Simulation summary

cubic YMg3 (Pm-3m) by DFT (r2SCAN) -> Re(ε) at 633 nm -5.6, imaginary part of the dielectric function at 633 nm 10
orthorhombic La2YSb3 (Immm) by r2SCAN+rVV10 -> Re(ε) at 633 nm 9.3, imaginary part of the dielectric function at 633 nm 9.9
trigonal CaMgPt2Ga2 (P-3m1) by DFT (r2SCAN) -> Re(ε) at 633 nm -6.3, imaginary part of the dielectric function at 633 nm 13
hexagonal CaLaPd2P2 (P63/mmc) by DFT (r2SCAN) -> Re(ε) at 633 nm 3.6, imaginary part of the dielectric function at 633 nm 10
orthorhombic Sc2Pd3Cu3 (Pmmm) by DFT (r2SCAN) -> Re(ε) at 633 nm 6.2, imaginary part of the dielectric function at 633 nm 22
tetragonal LaRhGa5 (P4/mmm) by DFT (r2SCAN) -> Re(ε) at 633 nm -2.6, imaginary part of the dielectric function at 633 nm 24
half-Heusler UPtSn by DFT (r2SCAN) -> Re(ε) at 633 nm 8.3, imaginary part of the dielectric function at 633 nm 20
Zr3Pt2Ga4 (C2/m) by DFT (r2SCAN) -> Re(ε) at 633 nm 2.7, imaginary part of the dielectric function at 633 nm 20
tetragonal La2AsO2 (I4/mmm) by DFT (r2SCAN) -> Re(ε) at 633 nm 2.5, imaginary part of the dielectric function at 633 nm 0.23
trigonal SnGeAsP (P3m1) by r2SCAN+rVV10 -> Re(ε) at 633 nm 19, imaginary part of the dielectric function at 633 nm 21
tetragonal La2Ni4Ge3Si (P-4m2) by DFT (r2SCAN) -> Re(ε) at 633 nm 0.45, imaginary part of the dielectric function at 633 nm 12
tetragonal YPt2Al2 (I4/mmm) by DFT (r2SCAN) -> Re(ε) at 633 nm -12, imaginary part of the dielectric function at 633 nm 11
ScZn2Ga (P4/mmm) by DFT (r2SCAN) -> Re(ε) at 633 nm 2.3, imaginary part of the dielectric function at 633 nm 18
monoclinic SrZnSi (C2/m) by DFT (r2SCAN) -> Re(ε) at 633 nm 10, imaginary part of the dielectric function at 633 nm 22
hexagonal HoCd2 (P6/mmm) by DFT (r2SCAN) -> Re(ε) at 633 nm -7.7, imaginary part of the dielectric function at 633 nm 12
La2ZrIr4Ge3 (P-4m2) by DFT (r2SCAN) -> Re(ε) at 633 nm 9.9, imaginary part of the dielectric function at 633 nm 14
cubic ScRh2Ga (Fm-3m) by DFT (r2SCAN) -> Re(ε) at 633 nm -1.7, imaginary part of the dielectric function at 633 nm 20
cubic Ce3Ga (Pm-3m) by DFT (r2SCAN) -> Re(ε) at 633 nm -9.0, imaginary part of the dielectric function at 633 nm 30
cubic Sr2MgSbO6 (Fm-3m) by DFT (r2SCAN) -> Re(ε) at 633 nm 1.3, imaginary part of the dielectric function at 633 nm 0.29
CaLaAu3 (Cmcm) by DFT (r2SCAN) -> Re(ε) at 633 nm -5.2, imaginary part of the dielectric function at 633 nm 9.6
orthorhombic LaMg5Ni (Cmcm) by DFT (r2SCAN) -> Re(ε) at 633 nm -11, imaginary part of the dielectric function at 633 nm 22
RhIrPd (P-3m1) by DFT (r2SCAN) -> Re(ε) at 633 nm -29, imaginary part of the dielectric function at 633 nm 28
tetragonal Nb8In (I4/mmm) by DFT (r2SCAN) -> Re(ε) at 633 nm -8.5, imaginary part of the dielectric function at 633 nm 26
monoclinic Y2Ta2C3 (C2/m) by DFT (r2SCAN) -> Re(ε) at 633 nm 6.1, imaginary part of the dielectric function at 633 nm 14